{"compound": "CeZr2O6", "space_group": "Immm", "method": "r2SCAN+rVV10", "volume of the unit cell [Å³]": 210.2, "number of formula units Z": 2}
{"compound": "LaAlN2", "space_group": "P3_121, #152", "method": "r²SCAN", "volume of the unit cell [Å³]": 175.4, "number of atoms in the cell": 12, "volume per atom [Å³]": 14.62}
{"compound": "ScNbGe", "space_group": "P4/nmm, #129", "method": "OFR2", "volume of the unit cell [Å³]": 112.0, "number of formula units Z": 2, "volume per atom [Å³]": 18.66}
{"compound": "BeCd3S4", "space_group": "P-43m", "method": "TPSS", "volume of the unit cell [Å³]": 181.1, "number of atoms in the cell": 8, "volume per atom [Å³]": 22.63}
{"compound": "HfPd6Zn", "space_group": "P4/mmm, #123", "method": "LDA", "volume of the unit cell (Z = 1) [Å³]": 115.5}
{"compound": "Zr5TiN6", "space_group": "C2/m, #12", "method": "r²SCAN", "volume of the unit cell [Å³]": 280.1, "number of atoms in the cell": 24, "volume per atom [Å³]": 11.67}
{"compound": "Sn2Ge2SeTe3", "space_group": "Cmmm, #65", "method": "PET-OMAD-S (machine-learned potential)", "volume of the unit cell [Å³]": 435.7, "number of formula units Z": 2, "volume per atom [Å³]": 27.23}
{"compound": "NiGaSn", "space_group": "F-43m", "method": "r²SCAN", "volume of the unit cell (12 atoms) [Å³]": 206.7}